## PuVF6 (C2/m)
r2SCAN+U results
depth of the other spin channel's band edge below the valence band maximum: 4.23 eV
onset of opposite-spin states above the bottom of the conduction band: 1.35 eV

## Zn2Ga2Al3 (C2/m)
r²SCAN results
Zn-site V_zz: -0.74 ×10²¹ V/m²
quadrupole asymmetry parameter for zinc: 0.64
magnitude of the Zn quadrupole coupling constant: 2.20 MHz
highest Zn NQR frequency: 0.617 MHz
Ga-site V_zz: -3.01 ×10²¹ V/m²
quadrupole asymmetry parameter for gallium: 0.03